Computed values

When a neutral ruthenium-on-tantalum antisite defect in tetragonal TaRuRh2 (P4/mmm, no. 123) (periodic cell with 32 atoms) is calculated with r2SCAN meta-GGA, the mean outward shift of the defect site's first shell of neighbours is -0.039 Å and the largest shift of a host atom is 0.043 Å.
When a neutral titanium vacancy defect in tetragonal Ti2TaSn (P4/mmm, no. 123) (periodic cell with 32 atoms) is calculated with r2SCAN meta-GGA, the mean outward shift of the defect site's first shell of neighbours is 0.000 Å and the largest shift of a host atom is 0.124 Å.
When a neutral Pt-on-Au antisite in Ca2PtAu (Amm2) (24-atom cell) is calculated with r2SCAN meta-GGA, the mean outward shift of the defect site's first shell of neighbours is -0.045 Å and the largest shift of a host atom is 0.075 Å.
We ran DFT (PBEsol) on a neutral As-on-Fe antisite in PrFe4As12 (Im-3) (34-atom cell) and found that its mean outward shift of the defect site's first shell of neighbours is 0.219 Å and its largest shift of a host atom is 0.227 Å.